Simulation summary

1. KLiTaNbO6 (R3): DFT-PBEsol conventional cell volume (hexagonal axes) 370.7 Å³, number of formula units Z 3
2. Cd3Pd3Zn2 (Immm): r2SCAN+rVV10 volume of the unit cell 256.0 Å³, number of atoms in the cell 16
3. Li2ZnI4 (Pnma): r2SCAN+rVV10 volume of the conventional unit cell (28 atoms) 868.3 Å³
4. NbP (F-43m): DFT (r2SCAN) cell volume V (Z = 4) 172.3 Å³, volume per atom 21.54 Å³
5. BaCdAu2Ga (I-4m2): DFT (LDA) unit cell volume (10 atoms) 231.1 Å³
6. Cs4Li3TaAs4 (I-42m): optB86b-vdW volume of the conventional unit cell 695.5 Å³, number of atoms in the cell 24
7. AuSeF7 (P1): r2SCAN+D4 volume of the conventional unit cell 138.5 Å³, number of atoms in the cell 9
8. CuCdO2 (C2/m): r2SCANh unit-cell volume (8 atoms) 94.48 Å³
9. Ti4NiCd4 (I4/mmm): DFT (r2SCAN) conventional cell volume (18 atoms) 322.0 Å³
10. Cu2ZnSnS4 (P-42c): AM05 conventional cell volume (16 atoms) 318.1 Å³
11. Cd2Al2S4Se (P-3m1): PET-OMat-S+D3(BJ) (machine-learned potential) conventional cell volume (9 atoms) 194.3 Å³
12. MnP-type FeAs (Pnma): DFT (r2SCAN) conventional cell volume 112.1 Å³, number of atoms in the cell 8